Calculated properties

Within r²SCAN, tetragonal Ag2ClF [P4/mmm] is found to have a volume of the conventional unit cell (4 atoms) of 72.29 Å³.
hexagonal Th2ReAl3 [P63/mmc] was studied in r²SCAN+rVV10, where its volume of the conventional unit cell (12 atoms) equals 245.3 Å³.
Within SOGGA, CaMgW2O8 [I-4] is found to have a volume of the conventional unit cell (24 atoms) of 282.0 Å³.
Within MACE-MPA-0 (machine-learned potential), tetragonal CaAuMg3 [I4mm] is found to have a volume of the conventional unit cell of 252.0 Å³, a number of atoms in the cell of 10 and a volume per atom of 25.20 Å³.
PtCuAl [F-43m] was studied in GGA-PBE, where its volume of the conventional unit cell (12 atoms) equals 191.4 Å³.
Within PBE+U, tetragonal KPd2As2 [P4/mmm] is found to have a volume of the conventional unit cell (5 atoms) of 105.3 Å³.
Within rev-vdW-DF2, orthorhombic PbMgSe2 [Pmn21] is found to have a volume of the conventional unit cell (8 atoms) of 203.4 Å³ and a volume per atom of 25.42 Å³.
Ag3CuAl2 [P3m1] was studied in HSE, where its volume of the conventional unit cell (Z = 1) equals 97.79 Å³.
monoclinic ZnIn2S4 [P21/m] was studied in r²SCAN+rVV10, where its volume of the conventional unit cell (14 atoms) equals 319.9 Å³.
trigonal GeB2O3F2 [P31m] was studied in r²SCAN+D4, where its volume of the conventional unit cell (8 atoms) equals 77.60 Å³ and its volume per atom equals 9.700 Å³.
monoclinic Cd4Zn2S3Te3 [Cm] was studied in Stillinger-Weber (force field), where its volume of the conventional unit cell equals 649.2 Å³, its number of formula units Z equals 2 and its volume per atom equals 27.05 Å³.
Ti2PtNiSn2 [R3m] was studied in MACE-MPA-0 (machine-learned potential), where its volume of the conventional unit cell (hexagonal axes) equals 339.8 Å³ and its number of formula units Z equals 3.
Within WC, rock-salt CsCl is found to have a volume of the conventional unit cell (8 atoms) of 329.8 Å³.
SrCaAg2 [Fm-3m] was studied in HSE, where its volume of the conventional unit cell (16 atoms) equals 461.1 Å³ and its volume per atom equals 28.82 Å³.
ZnCdSe2O6 [P21/c] was studied in SevenNet-0 (machine-learned potential), where its volume of the conventional unit cell (20 atoms) equals 263.9 Å³.
tetragonal TaVCo [P4/nbm] was studied in r²SCAN+rVV10, where its volume of the conventional unit cell (Z = 8) equals 331.8 Å³.
orthorhombic Ag3CuAl4 [Pmmm] was studied in AM05, where its volume of the conventional unit cell equals 123.3 Å³, its number of atoms in the cell equals 8 and its volume per atom equals 15.41 Å³.
Within r²SCAN+U, orthorhombic FeTi5O12 [F222] is found to have a volume of the conventional unit cell of 820.8 Å³ and a number of formula units Z of 4.
Within r²SCAN, KLa2Sc2Ru2As2O5 [I4/mmm] is found to have a volume of the conventional unit cell (Z = 2) of 451.6 Å³ and a volume per atom of 16.13 Å³.
Within r²SCAN+rVV10, monoclinic C3H4Cl2CuN2S [P21/c] is found to have a volume of the conventional unit cell of 649.5 Å³ and a number of atoms in the cell of 52.
Within r²SCAN+D4, monoclinic Nb3Te2I4 [C2/m] is found to have a volume of the conventional unit cell (Z = 4) of 1084 Å³ and a volume per atom of 30.11 Å³.
Within GGA-PBEsol, tetragonal Y4HfTiIr2Si4 [I-42m] is found to have a volume of the conventional unit cell of 461.4 Å³, a number of formula units Z of 2 and a volume per atom of 19.22 Å³.
CuMo5 [Cmmm] was studied in vdW-DF3-opt2, where its volume of the conventional unit cell (12 atoms) equals 180.9 Å³.
rhombohedral AuIn2Ga [R3m] was studied in MS-PBEl, where its volume of the conventional unit cell (hexagonal axes, 12 atoms) equals 279.4 Å³.
triclinic Mn4O3(SO4) [P1] was studied in r²SCAN+U, where its volume of the conventional unit cell equals 191.8 Å³ and its number of formula units Z equals 1.
Within r²SCAN, cubic LiBaAcIrO6 [F-43m] is found to have a volume of the conventional unit cell of 512.8 Å³ and a number of atoms in the cell of 40.
simple cubic Sn was studied in PET-MAD-S 1.6 (machine-learned potential), where its volume of the conventional unit cell equals 28.62 Å³ and its number of atoms in the cell equals 1.
Within SevenNet-0 (machine-learned potential), tetragonal Ti2CuAl8 [P4/mmm] is found to have a volume of the conventional unit cell of 172.3 Å³ and a number of atoms in the cell of 11.
Within MACE-MPA-0 (machine-learned potential), BaTiP2O8 [P-3m1] is found to have a volume of the conventional unit cell (12 atoms) of 176.4 Å³ and a volume per atom of 14.70 Å³.
Within r²SCAN, tetragonal ordered Hg0.5Zn0.5As [P42/m] is found to have a volume of the conventional unit cell of 217.0 Å³ and a number of atoms in the cell of 8.
rhombohedral Zr4C2S [R-3m] was studied in r²SCAN, where its volume of the conventional unit cell (hexagonal axes, Z = 3) equals 343.6 Å³.
In2AlP3 [Cc] was studied in HSE, where its volume of the conventional unit cell (24 atoms) equals 570.5 Å³.